DFT results

tetragonal Mg₂SnZn₂Te₅ (I-4m2, tetragonal) / HSE06 hybrid DFT / conventional cell volume: 677.8 Å³ / number of atoms in the cell: 20 / volume per atom: 33.89 Å³
orthorhombic PtNiGeSi (Pmn2₁, orthorhombic) / PET-OMat-S (machine-learned potential) / conventional cell volume (Z = 2): 116.9 Å³
Si (I-43m) / DFT (PBE) / conventional cell volume (46 atoms): 1031 Å³
tetragonal Al₃PAs₂ (I-4m2, tetragonal) / DFT (PBE) / conventional cell volume: 270.9 Å³ / number of formula units Z: 2 / volume per atom: 22.58 Å³
orthorhombic bromine pentafluoride (BrF₅) (Cmc2₁, orthorhombic) / HSE06+D3(BJ) / conventional cell volume: 384.1 Å³ / number of atoms in the cell: 24
orthorhombic Zr₂Si₃Sb (Cmcm, orthorhombic) / r2SCAN meta-GGA / conventional cell volume: 444.2 Å³ / number of formula units Z: 4
monoclinic Y₂Mg₃Ni₂ (C2/m, monoclinic) / r2SCAN meta-GGA / conventional cell volume (Z = 2): 292.2 Å³
tetragonal cadmium silicon arsenide (CdSiAs₂) (P-4m2, tetragonal) / DFT (PBEsol) / conventional cell volume (Z = 1): 95.62 Å³
Nb5VN3 (Cm) / DFT (PBEsol) / conventional cell volume (18 atoms): 229.0 Å³
monoclinic Ag₂ZnGeSe₄ (C2, monoclinic) / r2SCAN meta-GGA / conventional cell volume (Z = 2): 397.1 Å³
rhombohedral Na₃PSe₃S (R3m, rhombohedral) / r²SCAN+rVV10 / conventional cell volume (hexagonal axes): 554.6 Å³ / number of atoms in the cell: 24
pyrite-type SnN₂ / optB88-vdW / conventional cell volume (12 atoms): 140.6 Å³
Ba2ZrPbO6 (P4/mmm) / SevenNet-l3i5+D3(BJ) (machine-learned potential) / conventional cell volume (10 atoms): 156.3 Å³
monoclinic Ba₃Cd₂Sb₄ (C2/m, monoclinic) / r²SCAN+rVV10 / conventional cell volume: 625.9 Å³ / number of formula units Z: 2
monoclinic CuNi₄Se₅ (C2/c, monoclinic) / r²SCAN+rVV10 / conventional cell volume: 638.8 Å³ / number of formula units Z: 4 / volume per atom: 15.97 Å³
P2O2I5Cl (P1) / optB86b-vdW / conventional cell volume (10 atoms): 342.7 Å³ / volume per atom: 34.27 Å³
tetragonal Y₈Cu₅AuZn₂ (I4/mmm, tetragonal) / r2SCAN meta-GGA / conventional cell volume (32 atoms): 689.1 Å³
Pd8Al21 (I41/a) / r2SCAN meta-GGA / conventional cell volume (Z = 4): 1799 Å³
HfTaCo2SnBi (P-4m2) / r2SCAN meta-GGA / conventional cell volume: 109.9 Å³ / number of atoms in the cell: 6
hexagonal MgZnGe (P6₃/mmc, hexagonal) / DFT (PBEsol) / conventional cell volume: 109.2 Å³ / number of atoms in the cell: 6
ScRhTe (F-43m) / DFT (PBEsol) / conventional cell volume (Z = 4): 243.6 Å³
orthorhombic Nb₂TiTa₅ (Imm2, orthorhombic) / DFT (PBEsol) / conventional cell volume: 279.3 Å³ / number of formula units Z: 2 / volume per atom: 17.46 Å³
IrAl5 (Pmmm) / r2SCAN meta-GGA / conventional cell volume (Z = 1): 89.39 Å³
monoclinic CrNi₂ (C2/m, monoclinic) / r2SCAN meta-GGA / conventional cell volume (6 atoms): 68.04 Å³ / volume per atom: 11.34 Å³